Calculated properties

We ran r2SCAN meta-GGA on trigonal Ba1 Ge1 In1 (P3m1) and found that its volume is 32 Å^3/atom. We ran optB88-vdW on rhombohedral Hf2 N1 Se1 (R3m) and found that its volume is 16 Å^3/atom. When Na2FeAlMo2O10 (P-6m2) is calculated with r2SCAN+U, the volume is 13 Å^3/atom. When rhombohedral As6 Ca12 N1 (R-3) is calculated with r2SCAN+rVV10, the volume is 28 Å^3/atom. We ran optB88-vdW on rhombohedral Cd1 P2 Rb4 (R-3m) and found that its volume is 40 Å^3/atom. We ran r2SCAN meta-GGA on TiRh3Al2 (P4/mmm) and found that its volume is 14 Å^3/atom. We ran PET-MAD-S 1.6 (machine-learned potential) on trigonal C1 F2 Y2 (P-3m1) and found that its volume is 15 Å^3/atom. We ran HSE06 hybrid DFT on Zr3TiO8 (Fmm2) (no spin) and found that its volume is 11 Å^3/atom. We ran r2SCAN+rVV10 on orthorhombic Cl1 Cr2 I1 Se2 (Pmm2) and found that its volume is 24 Å^3/atom. When HfFe2Si2 (Pbcm) is calculated with r2SCAN meta-GGA, the volume is 13 Å^3/atom. When tetragonal La2 Ni4 P3 Zn1 (P-4m2) is calculated with r2SCAN meta-GGA, the volume is 16 Å^3/atom. When Mo3Te5 (R-3m) is calculated with r2SCAN+rVV10, the volume is 26 Å^3/atom.